Simulation summary

When La3Pt9H (R3m) (no spin) is calculated with r2SCAN, the density is 15.25 g/cm^3, the cohesive energy per atom is 5.94 eV atom⁻¹ and the total density of states (TDOS) at EF is 0.632 per eV per atom.

When LiV3N4 (Cmmm) (no spin) is calculated with r2SCAN, the density is 5.36 g/cm^3, the cohesive energy per atom is 5.51 eV atom⁻¹ and the total density of states (TDOS) at EF is 0.483 per eV per atom.

When tetragonal PaNiSi (I41md, no. 109) is calculated with r2SCAN, the density is 10.00 g/cm^3, the cohesive energy per atom is 5.95 eV atom⁻¹ and the total density of states (TDOS) at EF is 0.92 per eV per atom.

When rhombohedral NaZn4As3 (R3m, no. 160) is calculated with r2SCAN, the density is 5.15 g/cm^3, the ΔE vs. competing phases is 15 meV/atom and the cohesive energy per atom is 2.29 eV atom⁻¹.

We ran PBEsol on tetragonal CaPd2Ga2 (I4/mmm, no. 139) and found that its density is 6.95 g/cm^3 and its total density of states (TDOS) at EF is 0.46 per eV per atom.

When orthorhombic Co4O(PO4)2Cl (Pmn21, no. 31) is calculated with r2SCAN+U, the density is 3.66 g/cm^3 and the ΔE vs. competing phases is 91 meV/atom.

When tetragonal UHfC2 (P4/mmm, no. 123) is calculated with r2SCAN, the density is 13.06 g/cm^3, the cohesive energy per atom is 7.37 eV atom⁻¹ and the total density of states (TDOS) at EF is 0.545 per eV per atom.

We ran r2SCAN+rVV10 on trigonal Mn5As2Te2 (P-3m1, no. 164) and found that its density is 5.44 g/cm^3, its ΔE vs. competing phases is 43 meV/atom and its cohesive energy per atom is 3.59 eV atom⁻¹.

When La2CoVO6 (P-1) is calculated with r2SCAN+U, the density is 6.65 g/cm^3 and the ΔE vs. competing phases is 4 meV/atom.

We ran rev-vdW-DF2 on monoclinic GaCl3 (C2/m, no. 12) and found that its density is 2.51 g/cm^3 and its ΔE vs. competing phases is 6 meV/atom. Experimentally, GaCl3 (phase not stated) has a density of 2.47 g/cm³ (298 K).

We ran r2SCAN on Cs3LuCl6 (I4/m) and found that its density is 3.46 g/cm^3, its ΔE vs. competing phases is 32 meV/atom and its cohesive energy per atom is 3.86 eV atom⁻¹.

We ran r2SCAN+U+rVV10 on orthorhombic Rb2MnCl5 (Cmc21, no. 36) and found that its density is 2.81 g/cm^3 and its ΔE vs. competing phases is 18 meV/atom.